Simulation summary

Task: estimate the r2SCAN meta-GGA result for L12 TiRh3.
Answer: phonon-limited resistivity at 300 K along the most conductive direction (r2SCAN) 12.02 μΩ cm, resistivity anisotropy ρ_max/ρ_min (r2SCAN) 1, phonon contribution to the resistivity at 77 K (Ziman formula, r2SCAN meta-GGA) 1.55 μΩ cm, temperature coefficient of the phonon-limited resistivity at 300 K in r2SCAN 0.37 % per K, Drude relaxation time at 300 K (r2SCAN) 10.6 fs and unscreened plasma frequency ω_p from the r²SCAN functional 6.19 eV

Q: What does r2SCAN meta-GGA give for Th2Zr3B10 (P6/mmm, #191)?
A: The phonon-limited resistivity at 300 K along the most conductive direction (r2SCAN) is 9.80 μΩ cm, the resistivity anisotropy ρ_max/ρ_min (r2SCAN) is 1.35, the phonon contribution to the resistivity at 77 K (Ziman formula, r2SCAN meta-GGA) is 0.92 μΩ cm, the temperature coefficient of the phonon-limited resistivity at 300 K in r2SCAN is 0.481 % per K, the electron momentum relaxation time at 300 K (Drude model) is 45.4 fs and the unscreened plasma frequency ω_p from the r²SCAN functional is 3.17 eV.

Task: estimate the r2SCAN meta-GGA result for NiAs-type TiS.
Answer: phonon-limited resistivity at 300 K along the most conductive direction (r2SCAN) 45.50 μΩ cm

Q: What does r2SCAN meta-GGA give for Zr4C3O (Pm-3m)?
A: The phonon-limited resistivity at 300 K along the most conductive direction (r2SCAN) is 20.70 μΩ cm, the resistivity anisotropy ρ_max/ρ_min (r2SCAN) is 1, the phonon contribution to the resistivity at 77 K (Ziman formula, r2SCAN meta-GGA) is 1.70 μΩ cm, the temperature coefficient of the phonon-limited resistivity at 300 K in r2SCAN is 0.455 % per K, the electron momentum relaxation time at 300 K (Drude model) is 8.8 fs and the unscreened plasma frequency ω_p from the r²SCAN functional is 5.20 eV.

Task: estimate the r2SCAN meta-GGA result for Ca2TlN (R-3m, #166).
Answer: phonon-limited resistivity at 300 K along the most conductive direction (r2SCAN) 98.48 μΩ cm, resistivity anisotropy ρ_max/ρ_min (r2SCAN) 25.38, phonon contribution to the resistivity at 77 K (Ziman formula, r2SCAN meta-GGA) 35.79 μΩ cm, temperature coefficient of the phonon-limited resistivity at 300 K in r2SCAN 0.336 % per K, Drude relaxation time at 300 K (r2SCAN) 3.5 fs and unscreened plasma frequency ω_p from the r²SCAN functional 3.09 eV

Q: What does r2SCAN meta-GGA give for LiHfRh2 (Fm-3m)?
A: The phonon-limited resistivity at 300 K along the most conductive direction (r2SCAN) is 7.06 μΩ cm, the resistivity anisotropy ρ_max/ρ_min (r2SCAN) is 1, the phonon contribution to the resistivity at 77 K (Ziman formula, r2SCAN meta-GGA) is 1.17 μΩ cm, the temperature coefficient of the phonon-limited resistivity at 300 K in r2SCAN is 0.361 % per K, the Drude relaxation time at 300 K (r2SCAN) is 21.6 fs and the unscreened plasma frequency ω_p from the r²SCAN functional is 5.66 eV.

Q: What does r2SCAN meta-GGA give for SrCu2Ga2 (I4/mmm, #139)?
A: The phonon-limited resistivity at 300 K along the most conductive direction (r2SCAN) is 13.46 μΩ cm, the resistivity anisotropy ρ_max/ρ_min (r2SCAN) is 1.9, the phonon contribution to the resistivity at 77 K (Ziman formula, r2SCAN meta-GGA) is 3.16 μΩ cm, the temperature coefficient of the phonon-limited resistivity at 300 K in r2SCAN is 0.348 % per K, the Drude relaxation time at 300 K (r2SCAN) is 7.8 fs and the unscreened plasma frequency ω_p from the r²SCAN functional is 6.26 eV.

Task: estimate the r2SCAN meta-GGA result for anti-NiAs-type NbN.
Answer: phonon-limited resistivity at 300 K along the most conductive direction (r2SCAN) 15.24 μΩ cm

Task: estimate the r2SCAN meta-GGA result for CaRhN (P4_2/mmc, #131).
Answer: phonon-limited resistivity at 300 K along the most conductive direction (r2SCAN) 8.39 μΩ cm, resistivity anisotropy ρ_max/ρ_min (r2SCAN) 5.68, phonon contribution to the resistivity at 77 K (Ziman formula, r2SCAN meta-GGA) 1.86 μΩ cm, phonon-limited TCR at 300 K 0.401 % per K, Drude relaxation time at 300 K (r2SCAN) 14.4 fs and unscreened plasma frequency ω_p from the r²SCAN functional 5.42 eV

Task: estimate the r2SCAN meta-GGA result for NbMo2Ge (P42/mmc).
Answer: phonon-limited resistivity at 300 K along the most conductive direction (r2SCAN) 21.06 μΩ cm, resistivity anisotropy ρ_max/ρ_min (r2SCAN) 1.26, phonon contribution to the resistivity at 77 K (Ziman formula, r2SCAN meta-GGA) 2.59 μΩ cm, temperature coefficient of the phonon-limited resistivity at 300 K in r2SCAN 0.379 % per K, Drude relaxation time at 300 K (r2SCAN) 9.5 fs and unscreened plasma frequency ω_p from the r²SCAN functional 4.76 eV

Task: estimate the r2SCAN meta-GGA result for TiP-type ZrP.
Answer: phonon-limited resistivity at 300 K along the most conductive direction (r2SCAN) 25.45 μΩ cm

Task: estimate the r2SCAN meta-GGA result for YThB2N2 (Amm2).
Answer: phonon-limited resistivity at 300 K along the most conductive direction (r2SCAN) 6.88 μΩ cm, resistivity anisotropy ρ_max/ρ_min (r2SCAN) 15.97, phonon contribution to the resistivity at 77 K (Ziman formula, r2SCAN meta-GGA) 0.65 μΩ cm, phonon-limited TCR at 300 K 0.51 % per K, Drude relaxation time at 300 K (r2SCAN) 18.2 fs and unscreened plasma frequency ω_p from the r²SCAN functional 4.86 eV

Q: What does r2SCAN meta-GGA give for BaAg2 (P6/mmm, #191)?
A: The phonon-limited resistivity at 300 K along the most conductive direction (r2SCAN) is 12.20 μΩ cm, the resistivity anisotropy ρ_max/ρ_min (r2SCAN) is 1.82, the phonon contribution to the resistivity at 77 K (Ziman formula, r2SCAN meta-GGA) is 3.23 μΩ cm, the temperature coefficient of the phonon-limited resistivity at 300 K in r2SCAN is 0.34 % per K, the Drude relaxation time at 300 K (r2SCAN) is 20.6 fs and the unscreened plasma frequency ω_p from the r²SCAN functional is 4.07 eV.

Q: What does r2SCAN meta-GGA give for La4PtZn (Pmn2_1, #31)?
A: The phonon-limited resistivity at 300 K along the most conductive direction (r2SCAN) is 173.05 μΩ cm, the resistivity anisotropy ρ_max/ρ_min (r2SCAN) is 1.76, the phonon contribution to the resistivity at 77 K (Ziman formula, r2SCAN meta-GGA) is 49.98 μΩ cm, the temperature coefficient of the phonon-limited resistivity at 300 K in r2SCAN is 0.338 % per K, the Drude relaxation time at 300 K (r2SCAN) is 3.7 fs and the unscreened plasma frequency ω_p from the r²SCAN functional is 2.49 eV.

Task: estimate the r2SCAN meta-GGA result for Rb2Pd2TlBi (Pm).
Answer: phonon-limited resistivity at 300 K along the most conductive direction (r2SCAN) 38.85 μΩ cm, resistivity anisotropy ρ_max/ρ_min (r2SCAN) 18.53, phonon contribution to the resistivity at 77 K (Ziman formula, r2SCAN meta-GGA) 18.21 μΩ cm, temperature coefficient of the phonon-limited resistivity at 300 K in r2SCAN 0.338 % per K, Drude relaxation time at 300 K (r2SCAN) 14.7 fs and unscreened plasma frequency ω_p from the r²SCAN functional 2.07 eV

Q: What does r2SCAN meta-GGA give for Heusler Cu2TiIn (Fm-3m, #225)?
A: The phonon-limited resistivity at 300 K along the most conductive direction (r2SCAN) is 18.42 μΩ cm, the resistivity anisotropy ρ_max/ρ_min (r2SCAN) is 1, the Ziman resistivity ρ_e-ph at T = 77 K is 3.15 μΩ cm, the temperature coefficient of the phonon-limited resistivity at 300 K in r2SCAN is 0.36 % per K, the Drude relaxation time at 300 K (r2SCAN) is 13.3 fs and the unscreened plasma frequency ω_p from the r²SCAN functional is 4.48 eV.

Task: estimate the r2SCAN meta-GGA result for half-Heusler ZrRuSb.
Answer: phonon-limited resistivity at 300 K along the most conductive direction (r2SCAN) 62.81 μΩ cm

Task: estimate the r2SCAN meta-GGA result for TiCuSiAs (P4/nmm, #129).
Answer: phonon-limited resistivity at 300 K along the most conductive direction (r2SCAN) 18.49 μΩ cm

Task: estimate the r2SCAN meta-GGA result for NaRe3O9 (P-3m1).
Answer: phonon-limited resistivity at 300 K along the most conductive direction (r2SCAN) 6.06 μΩ cm

Q: What does r2SCAN meta-GGA give for LaPt2B (P6222)?
A: The phonon-limited resistivity at 300 K along the most conductive direction (r2SCAN) is 36.94 μΩ cm, the resistivity anisotropy ρ_max/ρ_min (r2SCAN) is 1.59, the phonon contribution to the resistivity at 77 K (Ziman formula, r2SCAN meta-GGA) is 9.73 μΩ cm, the temperature coefficient of the phonon-limited resistivity at 300 K in r2SCAN is 0.365 % per K, the Drude relaxation time at 300 K (r2SCAN) is 13.5 fs and the unscreened plasma frequency ω_p from the r²SCAN functional is 2.72 eV.

Task: estimate the r2SCAN meta-GGA result for LaPd2Si2 (I4/mmm, #139).
Answer: phonon-limited resistivity at 300 K along the most conductive direction (r2SCAN) 10.90 μΩ cm, resistivity anisotropy ρ_max/ρ_min (r2SCAN) 2.39, phonon contribution to the resistivity at 77 K (Ziman formula, r2SCAN meta-GGA) 3.07 μΩ cm, temperature coefficient of the phonon-limited resistivity at 300 K in r2SCAN 0.36 % per K, Drude relaxation time at 300 K (r2SCAN) 10.1 fs and unscreened plasma frequency ω_p from the r²SCAN functional 5.21 eV

Task: estimate the r2SCAN meta-GGA result for BaPtSb (P-6m2, #187).
Answer: phonon-limited resistivity at 300 K along the most conductive direction (r2SCAN) 30.21 μΩ cm

Task: estimate the r2SCAN meta-GGA result for ZrGa2Al (I4/mmm).
Answer: phonon-limited resistivity at 300 K along the most conductive direction (r2SCAN) 9.36 μΩ cm, resistivity anisotropy ρ_max/ρ_min (r2SCAN) 3.08, phonon contribution to the resistivity at 77 K (Ziman formula, r2SCAN meta-GGA) 1.66 μΩ cm, temperature coefficient of the phonon-limited resistivity at 300 K in r2SCAN 0.372 % per K, Drude relaxation time at 300 K (r2SCAN) 19.7 fs and unscreened plasma frequency ω_p from the r²SCAN functional 4.54 eV

Task: estimate the r2SCAN meta-GGA result for Cu5Al (P-62m, #189).
Answer: phonon-limited resistivity at 300 K along the most conductive direction (r2SCAN) 3.05 μΩ cm, resistivity anisotropy ρ_max/ρ_min (r2SCAN) 1.28, phonon contribution to the resistivity at 77 K (Ziman formula, r2SCAN meta-GGA) 0.51 μΩ cm, temperature coefficient of the phonon-limited resistivity at 300 K in r2SCAN 0.37 % per K, electron momentum relaxation time at 300 K (Drude model) 21.1 fs and unscreened plasma frequency ω_p from the r²SCAN functional 8.05 eV

Q: What does r2SCAN meta-GGA give for LiNi2Si (Fm-3m, #225)?
A: The phonon-limited resistivity at 300 K along the most conductive direction (r2SCAN) is 6.36 μΩ cm, the resistivity anisotropy ρ_max/ρ_min (r2SCAN) is 1, the phonon contribution to the resistivity at 77 K (Ziman formula, r2SCAN meta-GGA) is 0.81 μΩ cm, the phonon-limited TCR at 300 K is 0.38 % per K, the Drude relaxation time at 300 K (r2SCAN) is 15.8 fs and the unscreened plasma frequency ω_p from the r²SCAN functional is 6.98 eV.

Task: estimate the r2SCAN meta-GGA result for LiCuH3 (Pm-3m, #221).
Answer: phonon-limited resistivity at 300 K along the most conductive direction (r2SCAN) 12.55 μΩ cm, resistivity anisotropy ρ_max/ρ_min (r2SCAN) 1, phonon contribution to the resistivity at 77 K (Ziman formula, r2SCAN meta-GGA) 0.61 μΩ cm, temperature coefficient of the phonon-limited resistivity at 300 K in r2SCAN 0.597 % per K, Drude relaxation time at 300 K (r2SCAN) 9.2 fs and unscreened plasma frequency ω_p from the r²SCAN functional 6.50 eV

Q: What does r2SCAN meta-GGA give for MgRhSb (F-43m)?
A: The phonon-limited resistivity at 300 K along the most conductive direction (r2SCAN) is 13.27 μΩ cm, the resistivity anisotropy ρ_max/ρ_min (r2SCAN) is 1, the phonon contribution to the resistivity at 77 K (Ziman formula, r2SCAN meta-GGA) is 2.44 μΩ cm, the temperature coefficient of the phonon-limited resistivity at 300 K in r2SCAN is 0.352 % per K, the Drude relaxation time at 300 K (r2SCAN) is 8.3 fs and the unscreened plasma frequency ω_p from the r²SCAN functional is 6.67 eV.

Task: estimate the r2SCAN meta-GGA result for ThRhAl (P-62m, #189).
Answer: phonon-limited resistivity at 300 K along the most conductive direction (r2SCAN) 29.72 μΩ cm, resistivity anisotropy ρ_max/ρ_min (r2SCAN) 2.06, phonon contribution to the resistivity at 77 K (Ziman formula, r2SCAN meta-GGA) 8.59 μΩ cm, temperature coefficient of the phonon-limited resistivity at 300 K in r2SCAN 0.35 % per K, Drude relaxation time at 300 K (r2SCAN) 10.1 fs and unscreened plasma frequency ω_p from the r²SCAN functional 3.27 eV

Task: estimate the r2SCAN meta-GGA result for ScCuBe4 (Cmmm, #65).
Answer: phonon-limited resistivity at 300 K along the most conductive direction (r2SCAN) 9.75 μΩ cm, resistivity anisotropy ρ_max/ρ_min (r2SCAN) 1.29, phonon contribution to the resistivity at 77 K (Ziman formula, r2SCAN meta-GGA) 0.81 μΩ cm, phonon-limited TCR at 300 K 0.464 % per K, Drude relaxation time at 300 K (r2SCAN) 14.1 fs and unscreened plasma frequency ω_p from the r²SCAN functional 5.62 eV

Q: What does r2SCAN meta-GGA give for CaIrAs (P213)?
A: The phonon-limited resistivity at 300 K along the most conductive direction (r2SCAN) is 43.83 μΩ cm, the resistivity anisotropy ρ_max/ρ_min (r2SCAN) is 1, the phonon contribution to the resistivity at 77 K (Ziman formula, r2SCAN meta-GGA) is 8.27 μΩ cm, the temperature coefficient of the phonon-limited resistivity at 300 K in r2SCAN is 0.354 % per K, the Drude relaxation time at 300 K (r2SCAN) is 15.7 fs and the unscreened plasma frequency ω_p from the r²SCAN functional is 2.67 eV.

Q: What does r2SCAN meta-GGA give for LaIrGe3 (I4mm, #107)?
A: The phonon-limited resistivity at 300 K along the most conductive direction (r2SCAN) is 20.88 μΩ cm, the resistivity anisotropy ρ_max/ρ_min (r2SCAN) is 1.4, the phonon contribution to the resistivity at 77 K (Ziman formula, r2SCAN meta-GGA) is 4.29 μΩ cm, the temperature coefficient of the phonon-limited resistivity at 300 K in r2SCAN is 0.36 % per K, the electron momentum relaxation time at 300 K (Drude model) is 13.1 fs and the unscreened plasma frequency ω_p from the r²SCAN functional is 3.80 eV.

Q: What does r2SCAN meta-GGA give for CuBe2AlB2 (P-4m2, #115)?
A: The phonon-limited resistivity at 300 K along the most conductive direction (r2SCAN) is 7.17 μΩ cm, the resistivity anisotropy ρ_max/ρ_min (r2SCAN) is 1.4, the phonon contribution to the resistivity at 77 K (Ziman formula, r2SCAN meta-GGA) is 0.46 μΩ cm, the phonon-limited TCR at 300 K is 0.494 % per K, the Drude relaxation time at 300 K (r2SCAN) is 12.5 fs and the unscreened plasma frequency ω_p from the r²SCAN functional is 7.02 eV.